Q: What does harmonic phonons (r2SCAN, with PBEsol's Born charges) give for NbCuO3F in P-1?
A: The upper-to-lower edge frequency ratio of the lowest phonon band gap (r2SCAN, 1 if no gap) is 1.14, the min. optical phonon freq. at Γ (DFT-r2SCAN, neg. if imag.) is 100 cm-1 and the constant-volume heat capacity at 298 K (r2SCAN, harmonic approximation) is 115.8 J/(mol K).

Task: estimate the r2SCAN, harmonic result for AuBeRbS2 in Cccm.
Answer: upper-to-lower edge frequency ratio of the lowest phonon band gap (r2SCAN, 1 if no gap) 1.12, E_ZPE (r2SCAN) 40.9 meV per atom and r2SCAN phonon entropy Sph(298 K) 168.5 J/(mol K)

Task: estimate the r2SCAN, harmonic result for NiPtInSb in P3m1.
Answer: upper-to-lower edge frequency ratio of the lowest phonon band gap (r2SCAN, 1 if no gap) 1.08, E_ZPE (r2SCAN) 24.8 meV per atom and r2SCAN phonon entropy Sph(298 K) 154.0 J/(mol K)

Q: What does r2SCAN+rVV10, harmonic give for Bi2CsClF6 in Imm2?
A: The upper-to-lower edge frequency ratio of the lowest phonon band gap (r2SCAN, 1 if no gap) is 1.04, the E_ZPE (r2SCAN) is 35.8 meV per atom and the r2SCAN phonon entropy Sph(298 K) is 346 J/(mol K).

Task: estimate the r2SCAN+rVV10, harmonic result for Ti2O3(C2O4) in C2/m.
Answer: upper-to-lower edge frequency ratio of the lowest phonon band gap (r2SCAN, 1 if no gap) 1.34, E_ZPE (r2SCAN) 101.3 meV per atom and r2SCAN phonon entropy Sph(298 K) 169 J/(mol K)

Q: What does r2SCAN, harmonic give for Co2ZnS4 in Fd-3m?
A: The upper-to-lower edge frequency ratio of the lowest phonon band gap (r2SCAN, 1 if no gap) is 1, the E_ZPE (r2SCAN) is 51.2 meV per atom and the r2SCAN phonon entropy Sph(298 K) is 153.3 J/(mol K).

Task: estimate the r2SCAN, harmonic result for layered RhLiO2 in R-3m (element: Li).
Answer: upper-to-lower edge frequency ratio of the lowest phonon band gap (r2SCAN, 1 if no gap) 1, E_ZPE (r2SCAN) 66.8 meV per atom, r2SCAN phonon entropy Sph(298 K) 68.4 J/(mol K), Li phonon band center from r2SCAN 271 cm-1, r²SCAN average force constant of lithium 33 N/m and square root of the one-axis MSD of lithium atoms at 0 K calculated with the r²SCAN functional 0.0991 Å

Q: What does r2SCAN, harmonic give for Pt5SnP in P4/mmm?
A: The upper-to-lower edge frequency ratio of the lowest phonon band gap (r2SCAN, 1 if no gap) is 1.34, the E_ZPE (r2SCAN) is 24.2 meV per atom and the r2SCAN phonon entropy Sph(298 K) is 290.5 J/(mol K).

Q: What does r2SCAN, harmonic give for InCa2Li in Fm-3m?
A: The upper-to-lower edge frequency ratio of the lowest phonon band gap (r2SCAN, 1 if no gap) is 1.09, the E_ZPE (r2SCAN) is 26.7 meV per atom and the r2SCAN phonon entropy Sph(298 K) is 151.2 J/(mol K).

Q: What does r2SCAN+rVV10, harmonic give for KBS2 in C2/c?
A: The upper-to-lower edge frequency ratio of the lowest phonon band gap (r2SCAN, 1 if no gap) is 1.02, the E_ZPE (r2SCAN) is 55.2 meV per atom and the r2SCAN phonon entropy Sph(298 K) is 107.2 J/(mol K).

Q: What does r2SCAN+rVV10, harmonic give for TiTeS in P3m1?
A: The upper-to-lower edge frequency ratio of the lowest phonon band gap (r2SCAN, 1 if no gap) is 1.11, the E_ZPE (r2SCAN) is 34.8 meV per atom, the r2SCAN phonon entropy Sph(298 K) is 94.8 J/(mol K) and the constant-volume heat capacity at 298 K (r2SCAN, harmonic approximation) is 69.0 J/(mol K).

Q: What does r2SCAN, harmonic give for TaSmBa2O6 in R-3?
A: The upper-to-lower edge frequency ratio of the lowest phonon band gap (r2SCAN, 1 if no gap) is 1.18, the E_ZPE (r2SCAN) is 50.2 meV per atom and the r2SCAN phonon entropy Sph(298 K) is 276 J/(mol K).